Task: estimate the PBEsol result for GaAl3P3Sb (space group Amm2).
Answer: volume of the unit cell (16 atoms) 357.1 Å³ and volume per atom 22.32 Å³